DFT results

Within PBEsol+DMFT, AlPdZr [#194] (lattice fixed to that of ZrNiAl) is found to have a linear specific heat coefficient γ of 2.838 mJ/(mol K²).
Within PBEsol+DMFT, Ru4V3Sc [#123] is found to have a linear specific heat coefficient γ of 24.576 mJ/(mol K²).
Within PBEsol+DMFT, Ni2RhTi [#123] is found to have a linear specific heat coefficient γ of 17.732 mJ/(mol K²).
Ta2WVTe8 [P3m1] (-1.6% biaxial strain in the (0001) plane) was studied in PBEsol+DMFT, where its linear specific heat coefficient γ equals 37.46 mJ/(mol K²).